- Sr2SmMgN3 (C2/m, No. 12): r²SCAN volume of the conventional unit cell 548.5 Å³, number of atoms in the cell 28, volume per atom 19.59 Å³
- Sr2Bi2O2Te3 (C2/m, No. 12): MACE-MPA-0+D3(BJ) (machine-learned potential) volume of the conventional unit cell 495.2 Å³, number of formula units Z 2
- La5Y3 (P4/mmm, No. 123): r²SCAN cell volume 292.3 Å³, number of formula units Z 1
- Ca4MgTe5 (R-3m): r²SCAN cell volume V (hexagonal axes, 30 atoms) 938.6 Å³